crystal & space group & case & method & remark & result & experimental value \\
\hline
In$_{2}$GeS$_{4}$ & Pnma & S-on-Ge antisite (SGe) & DD-RSH-CAM & further charges may be stable & transition level ε(2+/0) measured from the VBM 0.42 eV; transition level ε(2+/0) measured down from the CBM 1.01 eV & - \\
KCuS & Pnma & Cu self-interstitial (Cu$_\text{i}$) & hybrid DFT (HSE06) & - & transition level ε(+/0) measured from the VBM 2.34 eV; transition level ε(+/0) measured down from the CBM 0.60 eV; transition level ε(0/-) measured from the VBM 2.57 eV; transition level ε(0/-) measured down from the CBM 0.37 eV & - \\
KCaF$_{3}$ & Pnma & La dopant on a Ca site (LaCa) & r2SCAN with HSE06 band edges & - & transition level ε(+/0) measured from the VBM 8.10 eV; transition level ε(+/0) measured down from the CBM 0.86 eV; transition level ε(0/-) measured from the VBM 8.80 eV; transition level ε(0/-) measured down from the CBM 0.16 eV & - \\
6H-ZnS & P6$_{3}$mc & Cu dopant on a Zn site (CuZn), 2b site (1/3, 2/3, 0.83) & r2SCAN with HSE06 band edges & further charges may be stable & transition level ε(0/-) measured from the VBM 1.16 eV; transition level ε(0/-) measured down from the CBM 2.23 eV & ZnS (phase not stated): defect level above the valence band 1250 meV (for Cu, acceptor), defect level above the valence band 1.2 eV (for Cu, acceptor, approximate) \\
cassiterite (SnO$_{2}$) & - & Pd dopant on a Sn site (PdSn) & hybrid DFT (HSE06) & further charges may be stable & transition level ε(+/0) measured from the VBM 0.19 eV; transition level ε(+/0) measured down from the CBM 2.65 eV; transition level ε(0/-) measured from the VBM 2.84 eV; transition level ε(0/-) measured down from the CBM 0.00 eV & - \\
Sr$_{2}$ZnP$_{2}$ & Ibam & H interstitial defect (H$_\text{i}$) & r2SCAN+rVV10 with HSE06 band edges & - & transition level ε(+/-) measured from the VBM 0.86 eV; transition level ε(+/-) measured down from the CBM 0.54 eV & - \\
sphalerite ZnSe & - & Se vacancy (VSe) & hybrid DFT (HSE06) & at or just beyond a band edge in HSE06 & transition level ε(0/2-) measured from the VBM 2.42 eV; transition level ε(0/2-) measured down from the CBM 0.00 eV & - \\
monoclinic HfO2 & P21/c & interstitial H next to interstitial O & hybrid DFT (HSE06) & - & transition level ε(+/-) measured from the VBM 2.05 eV; transition level ε(+/-) measured down from the CBM 3.64 eV; transition level ε(-/3-) measured from the VBM 4.65 eV; transition level ε(-/3-) measured down from the CBM 1.03 eV & - \\